## triclinic WSe5 [P1]
r2SCAN+rVV10 results
total magnetization: 0.00 μB per formula unit

## tetragonal FrBaCl3 [I4/mcm]
r2SCAN+rVV10 results
total magnetic moment: 0.00 μB/formula unit

## Pb4Ta5Te2Se8 [R3m]
r2SCAN+rVV10 results
remark: the magnetic order is undecided
net magnetisation per formula unit: 0.02 μB

## hexagonal Nd5Ge3O [P6_3/mcm]
r2SCAN results
remark: 4f moments left out
magnetic moment: 0.00 μB/formula unit

## post-perovskite CaRhO3
r2SCAN results
net moment per formula unit: 1.0 μB

## monoclinic MoGaO3 [C2/c]
r2SCAN results
remark: not the ground state
net moment: 3.0 μB/formula unit

## ScFe4As2 [P42/mnm]
HISS results
net magnetisation per formula unit: 10.72 μB

## monoclinic tungsten(IV) oxide
r2SCAN0 results
remark: in its own antiferromagnetic order
total magnetic moment: 0.00 μB/formula unit

## tetragonal MoW5Co2 [P-4m2]
r2SCAN results
remark: another spin order may be lower
magnetic moment: 4.54 μB per formula unit

## tetragonal Li2CdSnTe4 [I-4]
r2SCAN+rVV10 results
magnetic moment: 0.00 μB/formula unit

## monoclinic MnFe11B24 [Pm]
r2SCAN results
remark: the magnetic order is undecided
total spin moment per formula unit: 0.83 μB

## defect chalcopyrite CdGa2Se4 [I-4]
r2SCAN+rVV10 results
magnetic moment: 0.00 μB per formula unit

## L12 PtFe3
rVV10 results
magnetic moment: 8.43 μB per formula unit

## cubic Ni7Sb [Fm-3m]
LDA (VWN) results
remark: another spin order may be lower
net magnetic moment: 1.72 μB per formula unit

## triclinic Li2CoCr3O8 [P-1]
r2SCAN results
remark: another spin order may be lower
total magnetization: 7.0 μB per formula unit

## triclinic TlCaCo2Cl8 [P-1]
r2SCAN+U+rVV10 results
total magnetic moment: 0.00 μB per formula unit

## rhombohedral HgCdTeSe [R3m]
HSE06+D3 results
total spin moment: 0.00 μB per formula unit

## CoRhBi2 [Pmm2]
vdW-DF-cx results
total magnetic moment: 0.00 μB per formula unit

## hexagonal Lu2OsIr3 [P6_3/mmc]
r2SCAN results
total spin moment per formula unit: 0.00 μB

## monoclinic CrVF5 [C2/c]
PBE results
magnetic moment: 6.00 μB per formula unit

## cubic Hf6Fe16Si7 [Fm-3m]
r2SCAN results
magnetic moment per formula unit: 0.00 μB

## cubic LiTCB (LiBC4N4) [P-43m]
HSE06 results
total magnetic moment: 0.00 μB per formula unit

## Cu2MnSiSSe3 [Cm]
PBEsol+U results
remark: another spin order may be lower
total spin moment: 5.00 μB/formula unit

## ZnAlSbTe [R3m]
HSE06+D3 results
total magnetization: 0.00 μB per formula unit